Simulation summary

When HgCdTe2 (space group P3m1) is calculated with rVV10, the volume of the unit cell is 258.0 Å³ and the number of atoms in the cell is 8.
When W3P (space group Pm-3n) is calculated with TM, the unit cell volume (Z = 2) is 117.1 Å³.
When cubic BAs (space group F-43m) is calculated with PBEsol, the conventional cell volume is 109.1 Å³ and the number of atoms in the cell is 8.
When ThC (space group P63/mmc) is calculated with r2SCAN, the unit cell volume is 230.5 Å³ and the number of atoms in the cell is 12.
When TiCoGe (space group Pnma) is calculated with r2SCAN, the unit cell volume is 162.9 Å³ and the number of formula units Z is 4.
When ZnTe (space group P-3m1) is calculated with MACE-MPA-0+D3(BJ) (machine-learned potential), the volume of the conventional unit cell (4 atoms) is 115.3 Å³ and the volume per atom is 28.83 Å³.
We ran LDA on MgIr2In (space group P4/mmm) and found that its unit cell volume (4 atoms) is 61.26 Å³.
When Hf5In (space group P-62m) is calculated with PET-OMat-S (machine-learned potential), the volume of the conventional unit cell is 133.1 Å³, the number of formula units Z is 1 and the volume per atom is 22.19 Å³.
When KIF (space group I4/mmm) is calculated with HSE06, the conventional cell volume is 341.7 Å³ and the number of atoms in the cell is 12.
We ran r2SCAN on NaLi4Ti10B24 (space group P6/mmm) and found that its cell volume V (Z = 2) is 799.5 Å³ and its volume per atom is 10.25 Å³.
We ran MACE-MPA-0 (machine-learned potential) on RuAg (space group P63/mmc) and found that its unit cell volume is 62.39 Å³ and its number of formula units Z is 2.
We ran PBE on NaMgAs (space group P4/nmm) and found that its unit cell volume is 140.4 Å³ and its number of atoms in the cell is 6.
When TlNbOF4 (space group Ama2) is calculated with r2SCAN+rVV10, the cell volume V (Z = 4) is 438.2 Å³.
When PbO (space group P63mc) is calculated with rev-vdW-DF2, the volume of the conventional unit cell is 184.1 Å³ and the number of formula units Z is 4.
We ran r2SCAN+rVV10 on roquesite (CuInS2) and found that its volume of the conventional unit cell is 335.0 Å³ and its number of atoms in the cell is 16.
We ran r2SCAN on mu-Ta7Co6 and found that its unit cell volume (hexagonal axes, Z = 3) is 549.1 Å³.
We ran HSE06 on Cu2SiO3 (space group P41) and found that its cell volume V (24 atoms) is 428.4 Å³.
When RbKO6 (space group C2/m) is calculated with r2SCAN, the unit cell volume (16 atoms) is 271.5 Å³.
We ran PET-OMat-S (machine-learned potential) on MnBi (space group P63/mmc) and found that its volume of the conventional unit cell is 92.63 Å³ and its number of atoms in the cell is 4.
When CrFe2Pd2 (space group Fmmm) is calculated with PBEsol (remark: doubtful), the unit cell volume (20 atoms) is 250.0 Å³.
We ran SevenNet-0 (machine-learned potential) on Ca2Sc3GaB4O14 (space group R3) and found that its conventional cell volume (hexagonal axes) is 1106 Å³ and its number of formula units Z is 3.
When ScInS2 (space group R-3m) is calculated with HSE03, the volume of the unit cell (hexagonal axes) is 273.5 Å³ and the number of formula units Z is 3.
We ran r2SCAN on Mn2CoCd (space group F-43m) (remark: not the ground state; doubtful) and found that its cell volume is 238.8 Å³ and its number of formula units Z is 4.
We ran PET-OMAD-S (machine-learned potential) on CaCu2P2 (space group P-3m1) and found that its unit cell volume is 84.13 Å³ and its number of atoms in the cell is 5.